formula & space group & functional & plasma frequency ω$_p$ [eV] & root-mean-square Fermi velocity [×10⁵ m/s] & λ × ρ$_0$ [×10⁻¹⁶ Ω m²] & minimum plasma frequency [eV] & max. plasma freq. [eV] & resistivity–mean free path product along the best axis [×10⁻¹⁶ Ω m²] \\
\hline
rhombohedral Fe$_6$CoPt$_{12}$ & R$\bar{3}$ & r²SCAN & 3.93 & 3.47 & 15.4 & 3.84 & 3.97 & 15.4 \\